DFT results

According to r²SCAN, La4Cu2Ag5 (P2/m) has an E_form of -0.2 eV atom⁻¹.
According to r²SCAN, ZrRuTe (F-43m, No. 216) (uniaxial strain ∥ [111]: +2.4%, transverse dimensions constant) has a lowest q = 0 optical phonon frequency ν_opt (minus sign if imaginary) of 166.9 cm^-1.
According to r²SCAN, Sr2Ni2Ir (C2/c) has an E_form of -0.1 eV atom⁻¹.
At the r²SCAN level, BaUO2(PO4)F (P2_1/c, No. 14) shows an rms displacement u_rms of Ba along [100] at T = 298 K of 0.131 Å, a root-mean-square displacement of barium atoms along b at 298 K of 0.108 Å, a square root of the c-axis mean-square displacement (MSD) of Ba at 298 K of 0.112 Å, an rms displacement u_rms of U along [100] at T = 298 K of 0.069 Å, a root-mean-square displacement of uranium atoms along b at 298 K of 0.073 Å and a square root of the c-axis mean-square displacement (MSD) of U at 298 K of 0.091 Å.
At the r²SCAN level, Mn5Co (Cmmm, No. 65) shows a cobalt electric field gradient (Vzz) of 0.53 ×10²¹ V/m², a quadrupole asymmetry parameter for cobalt of 0.84, a modulus of the cobalt nuclear quadrupole coupling e²Qq/h of 5.42 MHz and a maximum cobalt nuclear quadrupole resonance (NQR) frequency of 1.07 MHz.
At the r²SCAN+U level, TiVMoO6 (P4_2nm, No. 102) shows a convex hull distance ΔE_hull of 29 meV atom⁻¹ and a D_calc of 5.02 g cm⁻³.
At the PET-OMat-S (machine-learned potential) level, Ta2VCo2Mo (C2/m, No. 12) shows a lowest q = 0 optical phonon frequency ν_opt (minus sign if imaginary) of 57.63 cm^-1.
According to r²SCAN, Reuss's bound at 300 K, PaFeAl2 (Cmcm) has a r2SCAN Reuss-averaged bulk modulus at room temperature of 106.5 GPa.
According to r²SCAN, Ca4NiPd3Zn2 (C2, No. 5) has an E_form of -0.6 eV atom⁻¹.
According to r²SCAN, HoTi2Ga4 (I4/mmm, No. 139) has an E_form of -0.6 eV atom⁻¹.
According to r²SCAN+U, LaMnGeO5 (P-1, No. 2) (remark: without LO-TO splitting) has a top zone-centre optical mode of 790 cm^-1.
At the r²SCAN level, Zr3Cu4P2 (P-62m) shows a reflectivity at 450 nm of 49 %, a reflectivity at 550 nm of 48 %, a reflectivity at 633 nm of 50 % and a reflectivity at 650 nm of 51 %.